Computed values

When CdCl2-type CoCl2 [R-3m] is calculated with spin-polarised G0W0 from HSE06, the separation between the conduction band edge and the lowest unoccupied d level in G₀W₀ starting from HSE06 is 0.00 eV.
When rhombohedral Ni(OH)3 [R3, rhombohedral] (start: HSE06) is calculated with spin-polarised G0W0 from HSE06, the separation between the conduction band edge and the lowest unoccupied d level in G₀W₀ starting from HSE06 is 0.00 eV.
When tetragonal FePO4 [I-4, tetragonal] (start: HSE06) is calculated with spin-polarised G0W0 from HSE06, the separation between the conduction band edge and the lowest unoccupied d level in G₀W₀ starting from HSE06 is 0.00 eV.
When monoclinic lithium iron oxide Li3Fe5O8 [C2/m, monoclinic] (start: HSE06) is calculated with spin-polarised G0W0 from HSE06, the separation between the conduction band edge and the lowest unoccupied d level in G₀W₀ starting from HSE06 is 0.00 eV.